First-principles data

| Compound | Symmetry | System | Theory | Remark | Result |
|---|---|---|---|---|---|
| Na4Cr3UO14 | P-1 | - | DFT-r2SCAN | - | energy above the convex hull 0.0 meV per atom; E_coh per atom 4.98 eV/atom; density ρ 3.73 g cm⁻³; E_form (SOC) -2.254 eV/atom |
| Y4AlGe8 | Pmm2 | - | DFT-r2SCAN | - | calculated band gap 0.00 eV |
| Mg4Pd2Ga5 | P2/m | - | DFT-r2SCAN | - | width of the hyperbolic region 0.00 eV; average imaginary part of the interband relative permittivity (800–2500 nm) 72 |
| CsAgFe2Br8 | P-3 | - | r²SCAN+U+rVV10 | - | in-plane (ab) hole effective mass 6.7 m_e; hole mass parallel to the c-axis 6.3 m_e |
| Ba8Te2SeSI4 | Immm | - | PET-OMAD-S (machine-learned potential) | - | K_0 33 GPa |
| Rb4Ag2BiAs | Amm2 | - | r²SCAN+rVV10 | - | Bi 6p PDOS per atom integrated over occupied states 4.5; VBM-referenced center of mass of the occupied Bi 6p partial DOS -0.82 eV; As 4s PDOS per atom integrated over occupied states 1.8; VBM-referenced center of mass of the occupied As 4s partial DOS -9.44 eV; As 4p PDOS per atom integrated over occupied states 4.5; VBM-referenced center of mass of the occupied As 4p partial DOS -0.90 eV |
| Sn3SeS2 | P-3m1 | holes | r²SCAN+SOC | The undoped crystal's own electrons and holes change the coefficient by 10 μV/K or more up to 10¹⁹ per cm³ at 300 K, up to 10²⁰ at 600 K and up to 10²⁰ at 900 K, and the second set's often at heavier doping and lower temperature too. Those values, of which some even have their sign reversed, hang on the gap, and on giving electrons and holes the same relaxation time. r2SCAN usually makes a gap too narrow. HSE06 gives these bands a gap of 0.16 eV | S (900 K, doping 1e+18 cm⁻³) -15 uV/K; S (900 K, doping 1e+19 cm⁻³) 6 uV/K; S (900 K, doping 1e+20 cm⁻³) 136 uV/K; S (900 K, doping 1e+21 cm⁻³) 98 uV/K |
| aluminum arsenide (110)/antimony selenide (100) junction | - | - | r²SCAN+rVV10 with HSE06 band edges | - | VBO (film − the substrate) 0.30 eV; CBO (film − the substrate) 0.93 eV |
| Na6CaO4 | P6_3mc | - | DFT-r2SCAN | - | formation energy from the elements -1.59 eV/atom |
| MnAuZn2 | I4/mmm | - | DFT-r2SCAN | - | magnitude of the Mn spin magnetic moment with spin-orbit coupling 4.02 μB; net spin magnetisation including spin-orbit coupling 4.08 μB per formula unit |
| 2H-MoS2 | - | arsenic incorporated on the molybdenum sublattice (As(Mo)) | DD-RSH-CAM | - | ZPL (e⁻ capture at q = 0) 1.11 eV; lattice relaxation energy for electron capture by the 0 charge state 0.02 eV; emission peak energy for radiative electron capture in charge state 0 1.09 eV; emission FWHM at 300 K for electron capture in charge state 0 0.07 eV |
| Sr3Sn2O7(100) covered by aluminum phosphide (110) | - | - | r²SCAN+rVV10 | - | work of separation per unit area 0.83 J/m^2; shortest nearest-neighbour distance across the interface 1.83 Å; interface dipole barrier 3.38 eV |
| MgMn5FeO12 | P1 | - | r²SCAN+U+rVV10 | - | Pugh's ratio B/G 1.67; P-wave velocity V_P 5.97 km s⁻¹; shear sound velocity 3.45 km s⁻¹; mean sound speed 3.83 km s⁻¹; T_D 518 K; glass limit of κ_lat 1.5 W/m-K |
| P-6m2 WN(10-10) on P21/c LaVO4(011) | - | - | r²SCAN+rVV10 | - | shortest nearest-neighbour distance across the interface 2.01 Å; interface dipole barrier 0.72 eV |
| CrRh12Ir3 | P4/mmm | - | DFT-r2SCAN | - | density of states at the Fermi energy 1.05 per eV per atom |
| Rb6Mn2CrCl12 | I4/mmm | - | r²SCAN+U+rVV10 | - | PDOS(E_F) of manganese 3d orbitals per eV per atom of Mn 0.00; PDOS(E_F) of chromium 3d orbitals per eV per atom of Cr 0.52; PDOS(E_F) of chlorine 3p orbitals per eV per atom of Cl 0.014 |
| zinc selenide (110) covered by tin(100) | - | - | r²SCAN+rVV10 | this method failed a lab check: work of separation | work of separation per unit area 0.41 J/m^2 |
| SrHg2O2Cl2 | P2_1/c | strontium vacancy (V(Sr)), in equilibrium with the host's decomposition products | r²SCAN with HSE06 band edges | further charges may be stable | formation energy (charge +2, Fermi level at VBM) 2.26 eV; formation energy (charge 0, Fermi level at VBM) 4.12 eV; formation energy (charge -1, Fermi level at VBM) 5.32 eV; formation energy (charge -2, Fermi level at VBM) 6.75 eV |
| TaNbAsP | Imm2 | - | DFT-r2SCAN | - | calculated band gap 0.00 eV |
| Ca2PbBr6 | P-31m | - | PET-OMat-S+D3(BJ) (machine-learned potential) | - | K_0 15 GPa |
| Ba11P10 | I4/mmm | - | DFT-HSE06 | - | calculated band gap 0.07 eV |
| C49 TiSi2 | - | single gold impurity atom | DFT-r2SCAN | it replaces Si; with a chemical potential of -0.05 eV for the replaced atom | impurity solution energy relative to its pure element 0.19 eV |
| LaNi4B | P6/mmm | - | DFT-r2SCAN | - | phonon cutoff energy 72 meV |
| TaMnFeGe | F-43m | - | DFT-r2SCAN | - | maximum phonon frequency 350 cm⁻¹; zone-center wavenumber ν_LO of the highest longitudinal mode 348 cm⁻¹; average phonon frequency 219 cm⁻¹; Debye temperature Θ_D based on the mean phonon frequency ⟨ω⟩ 421 K; largest gap in the vibrational density of states (VDOS) 0 cm⁻¹; zero-point energy 40.8 meV per atom |